Computed values

Task: estimate the PET-MAD-S 1.6 (machine-learned potential) result for Pt5Ga3 in Pbam (ε_[001] = -3%, uniaxial).
Answer: strain energy E_s 3.841 meV atom⁻¹ and stress along the uniaxial loading direction (positive for tension) -2.644 GPa

Task: estimate the GGA-PBEsol result for Al5As3Sb2 in Imm2 (+2% (001) biaxial strain).
Answer: strain energy E_s 5.621 meV atom⁻¹ and ⟨σ_∥⟩ (tension positive) 1.763 GPa

Task: estimate the Hartree-Fock+SOC result for InGaTe2 in I4/mcm (ε_[100] = -1%, uniaxial).
Answer: strain energy E_s 0.185 meV atom⁻¹ and stress along the uniaxial loading direction (positive for tension) -0.150 GPa

Q: What does PET-OMat-S (machine-learned potential) give for InF3 in R-3c (+1.5% biaxial strain in the (0001) plane, other dimensions held)?
A: The strain energy E_s is 0.626 meV atom⁻¹ and the ⟨σ_∥⟩ (tension positive) is 0.410 GPa.

Q: What does PET-OMAD-S (machine-learned potential) give for BaPd2AsSb in I4/mmm ([001]–[110] shear strain: +2.25%)?
A: The strain energy E_s is 1.368 meV atom⁻¹ and the τ_shear is 0.880 GPa.

Task: estimate the LAK result for wolframite indium tantalate (ε_[100] = -1%, uniaxial).
Answer: strain energy E_s 0.668 meV atom⁻¹ and stress along the uniaxial loading direction (positive for tension) -1.558 GPa

Task: estimate the revTPSS result for SiGe in P63mc (+0.5% biaxial strain in the (10-10) plane).
Answer: strain energy E_s 0.600 meV atom⁻¹ and ⟨σ_∥⟩ (tension positive) 0.908 GPa

Q: What does MS-B86bl give for tantalum diarsenide in C2/m (+1% (001) biaxial strain)?
A: The strain energy E_s is 3.305 meV atom⁻¹ and the ⟨σ_∥⟩ (tension positive) is 2.987 GPa.